Calculated properties

Q: What does r2SCAN+rVV10 give for Sc2La3Se7 (C2/m, no. 12)?
A: The hyperbolic bandwidth is 0.41 eV and the average interband dielectric loss factor ε″ over the 800–2500 nm band is 3.6.

Task: estimate the DFT-r2SCAN result for LaMg11Cu (C2/m).
Answer: hyperbolic bandwidth 0.00 eV and average interband dielectric loss factor ε″ over the 800–2500 nm band 60

Task: estimate the DFT-r2SCAN result for GaPtNd (Pnma, no. 62).
Answer: hyperbolic bandwidth 0.00 eV and average interband dielectric loss factor ε″ over the 800–2500 nm band 47

Q: What does r2SCAN+rVV10 give for Ta3InSe6 (P63/mcm, no. 193)?
A: The hyperbolic bandwidth is 0.00 eV and the average interband dielectric loss factor ε″ over the 800–2500 nm band is 1.1.

Q: What does DFT-r2SCAN give for ZnTi4Zr (P4/mmm, no. 123)?
A: The hyperbolic bandwidth is 0.00 eV and the average interband dielectric loss factor ε″ over the 800–2500 nm band is 42.

Task: estimate the DFT-r2SCAN result for Al2GaPd2 (P-3m1, no. 164).
Answer: hyperbolic bandwidth 0.00 eV and average interband dielectric loss factor ε″ over the 800–2500 nm band 13

Q: What does DFT-r2SCAN give for Y4MgAg5 (P4/mmm)?
A: The hyperbolic bandwidth is 0.00 eV and the average interband dielectric loss factor ε″ over the 800–2500 nm band is 29.

Q: What does DFT-r2SCAN give for Pd10LaSr (Pmmm, no. 47)?
A: The hyperbolic bandwidth is 0.00 eV and the average interband dielectric loss factor ε″ over the 800–2500 nm band is 34.

Q: What does DFT-r2SCAN give for Ag2NiMg6 (P-62m, no. 189)?
A: The hyperbolic bandwidth is 0.00 eV and the average interband dielectric loss factor ε″ over the 800–2500 nm band is 46.

Task: estimate the DFT-r2SCAN result for ScRhIn2 (I4/mmm).
Answer: hyperbolic bandwidth 0.00 eV and average interband dielectric loss factor ε″ over the 800–2500 nm band 47

Q: What does DFT-r2SCAN give for SnNi2La (Pmma, no. 51)?
A: The hyperbolic bandwidth is 0.00 eV and the average interband dielectric loss factor ε″ over the 800–2500 nm band is 39.

Task: estimate the DFT-r2SCAN result for SnIrY2 (P21/m, no. 11).
Answer: hyperbolic bandwidth 0.00 eV and average interband dielectric loss factor ε″ over the 800–2500 nm band 36

Task: estimate the DFT-r2SCAN result for NiMgSi (P4/nmm, no. 129).
Answer: hyperbolic bandwidth 0.00 eV and average interband dielectric loss factor ε″ over the 800–2500 nm band 22

Task: estimate the DFT-r2SCAN result for ZnCuZr (Immm, no. 71).
Answer: hyperbolic bandwidth 0.00 eV and average interband dielectric loss factor ε″ over the 800–2500 nm band 36

Task: estimate the DFT-r2SCAN result for Ga3Ag5 (Immm, no. 71).
Answer: hyperbolic bandwidth 0.00 eV and average interband dielectric loss factor ε″ over the 800–2500 nm band 53

Q: What does r2SCAN+rVV10 give for BiLa4PTe2 (P2/m, no. 10)?
A: The hyperbolic bandwidth is 0.00 eV and the average interband dielectric loss factor ε″ over the 800–2500 nm band is 5.4.